According to DFT-r2SCAN, a self-trapped electron in Y4Hf3O12 [P-1] has a trapping energy of 0.70 eV, an energy level below the conduction band minimum of 2.11 eV and a lattice deformation energy of 1.41 eV.
According to r2SCAN+rVV10, a self-trapped electron in Sr2ZnSbP [P21/m] (remark: no self-trapped carrier was found) has a trapping energy of 0.00 eV.
At the r2SCAN+rVV10 level, a self-localized electron in LiBaAs (lithium barium arsenide) [P$\bar{6}$m2] (remark: no self-trapped carrier was found) shows a trapping energy of 0.00 eV.
According to DFT-r2SCAN, a self-trapped electron in In2O3 [Pbcn] (remark: no self-trapped carrier was found) has a trapping energy of 0.00 eV.
According to DFT-r2SCAN, a self-trapped hole in YIrF6 [R-3] has a trapping energy of 1.12 eV, a trap level above the valence band edge of 2.33 eV and a lattice deformation energy of 1.21 eV.
At the r2SCAN+rVV10 level, a hole trapped by its own lattice distortion in Y$_2$Te$_3$ (yttrium telluride) [R$\bar{3}$m] (remark: no self-trapped carrier was found) shows a trapping energy of 0.00 eV.
According to DFT-r2SCAN, a hole trapped by its own lattice distortion in LiBeP (lithium beryllium phosphide) [P4/nmm] (remark: no self-trapped carrier was found) has a trapping energy of 0.00 eV.
According to DFT-r2SCAN, a hole trapped by its own lattice distortion in AlTaO$_4$ (aluminum tantalum oxide) [I4$_1$md] has a trapping energy of 0.43 eV, a trap level above the valence band edge of 1.90 eV, a lattice deformation energy of 1.47 eV and a hopping activation energy E$_a$ of 0.31 eV.
At the r2SCAN+rVV10 level, a hole trapped by its own lattice distortion in C$_{20}$H$_{10}$BF$_2$N$_3$S$_4$ [P$\bar{1}$] shows a trapping energy of 0.09 eV.
According to r2SCAN+rVV10, a self-trapped hole in Ba3In2P4 [C2/c] (remark: no self-trapped carrier was found) has a trapping energy of 0.00 eV.
According to DFT-r2SCAN, a self-trapped hole in LiB13C2 [Imma] (remark: no self-trapped carrier was found) has a trapping energy of 0.00 eV.
According to r2SCAN+rVV10, a hole trapped by its own lattice distortion in Sr$_2$Si$_2$Se$_5$ [P2$_1$/c] has a trapping energy of 0.20 eV, a trap level above the valence band edge of 0.86 eV and a lattice deformation energy of 0.66 eV.